[r2SCAN with HSE06 band edges] Ba2InO3F (space group P4/nmm), K on Ba's site, site 2c at 0.25 0.25 0.38 (remark: further charges may be stable): (0/−1) thermodynamic transition level above the valence band edge = 0.44 eV, (0/−1) thermodynamic transition level below the conduction band edge = 3.18 eV
[r²SCAN] monoclinic zirconia, pair made of a hydrogen interstitial and a fluorine interstitial (remark: F_i–H_i can rearrange into a lower defect): (+1/0) thermodynamic transition level above the valence band edge = 0.36 eV, (0/−2) thermodynamic transition level above the valence band edge = 3.55 eV
[HSE06] orthorhombic Mg2HgS3 (space group Fdd2), substitutional aluminum on the magnesium site, 8a position with (x, y, z) = (0, 0, 0) (remark: further charges may be stable): (+1/0) thermodynamic transition level above the valence band edge = 2.70 eV, (+1/0) thermodynamic transition level below the conduction band edge = 0.04 eV
[r2SCAN with HSE06 band edges] tetragonal lithium scandate (LiScO2) (space group I41/amd), scandium-on-lithium antisite defect (remark: further charges may be stable): (+2/+1) thermodynamic transition level above the valence band edge = 4.82 eV, (+2/+1) thermodynamic transition level below the conduction band edge = 0.93 eV, (+1/0) thermodynamic transition level above the valence band edge = 5.14 eV, (+1/0) thermodynamic transition level below the conduction band edge = 0.62 eV
[DD-RSH-CAM] B-type dysprosium oxide, oxygen vacancy, 4i site at (0.03, 0, 0.66) (remark: 4f levels left out): (−1/−2) thermodynamic transition level above the valence band edge = 6.21 eV, (−1/−2) thermodynamic transition level below the conduction band edge = 0.62 eV
[HSE06] orthorhombic La3InO6 (space group Cmc21), lanthanum-on-indium antisite defect: (+2/+1) thermodynamic transition level above the valence band edge = 0.16 eV, (+2/+1) thermodynamic transition level below the conduction band edge = 4.12 eV, (+1/0) thermodynamic transition level above the valence band edge = 0.69 eV, (+1/0) thermodynamic transition level below the conduction band edge = 3.58 eV, (0/−2) thermodynamic transition level above the valence band edge = 3.82 eV, (0/−2) thermodynamic transition level below the conduction band edge = 0.46 eV
[r2SCAN with HSE06 band edges] rutile hafnium oxide (space group P42/mnm), substitutional aluminum on the hafnium site: (0/−1) thermodynamic transition level above the valence band edge = 0.92 eV, (0/−1) thermodynamic transition level below the conduction band edge = 4.71 eV
[r2SCAN with HSE06 band edges] 4H-silicon carbide (space group P63mc), substitutional lithium on the carbon site, 2a position with (x, y, z) = (0, 0, 0.19) (remark: further charges may be stable): (+3/+2) thermodynamic transition level above the valence band edge = 1.34 eV, (+3/+2) thermodynamic transition level below the conduction band edge = 1.80 eV, (+2/+1) thermodynamic transition level above the valence band edge = 1.61 eV, (+2/+1) thermodynamic transition level below the conduction band edge = 1.53 eV, (+1/0) thermodynamic transition level above the valence band edge = 2.09 eV, (+1/0) thermodynamic transition level below the conduction band edge = 1.05 eV
[PBE0] beta-silicon nitride, pair made of a nitrogen vacancy and substitutional oxygen on the nitrogen site (remark: O_N–v_N(-2) has rearranged away from the named sites): (−1/−2) thermodynamic transition level above the valence band edge = 4.60 eV
[r2SCAN+rVV10 with HSE06 band edges] cubic ordered InAs0.875P0.125 (space group F-43m), substitutional carbon on the arsenic site, 4a position with (x, y, z) = (0, 0, 0): (0/−1) thermodynamic transition level above the valence band edge = 0.03 eV, (0/−1) thermodynamic transition level below the conduction band edge = 0.51 eV
[HSE06] minrecordite (CaZn(CO3)2), substitutional lithium on the calcium site (remark: further charges may be stable): (0/−1) thermodynamic transition level above the valence band edge = 0.61 eV, (0/−1) thermodynamic transition level below the conduction band edge = 5.57 eV
[r2SCAN with HSE06 band edges] orthorhombic Ca4MgSi2N6 (space group Fddd), silicon vacancy: (+2/+1) thermodynamic transition level above the valence band edge = 1.21 eV, (+2/+1) thermodynamic transition level below the conduction band edge = 2.44 eV, (+1/0) thermodynamic transition level above the valence band edge = 1.58 eV, (+1/0) thermodynamic transition level below the conduction band edge = 2.06 eV, (0/−1) thermodynamic transition level above the valence band edge = 1.94 eV, (0/−1) thermodynamic transition level below the conduction band edge = 1.70 eV
[r2SCAN with HSE06 band edges] trigonal BiB2O4F (space group P32), fluorine-on-oxygen antisite defect, 3a position with (x, y, z) = (0.15, 0.59, 0.31) (remark: further charges may be stable): (+1/−1) thermodynamic transition level above the valence band edge = 4.29 eV, (+1/−1) thermodynamic transition level below the conduction band edge = 1.66 eV
[HSE06] orthorhombic P4ON6 (space group Pnnm), native oxygen interstitial: (+1/0) thermodynamic transition level above the valence band edge = 1.51 eV, (+1/0) thermodynamic transition level below the conduction band edge = 4.51 eV, (0/−2) thermodynamic transition level above the valence band edge = 2.19 eV, (0/−2) thermodynamic transition level below the conduction band edge = 3.83 eV
[HSE06] tilasite (CaMg(AsO4)F), oxygen vacancy, Wyckoff position 8f (0.18, 0.44, 0.92) (remark: further charges may be stable): (+2/0) thermodynamic transition level above the valence band edge = 2.82 eV, (+2/0) thermodynamic transition level below the conduction band edge = 3.49 eV
[r2SCAN+rVV10 with HSE06 band edges] tetragonal Cu6NbVTe8 (space group P-42m), substitutional nitrogen on the tellurium site, Wyckoff position 4n (0.25, 0.25, 0.37): (0/−1) thermodynamic transition level above the valence band edge = 0.09 eV, (0/−1) thermodynamic transition level below the conduction band edge = 1.26 eV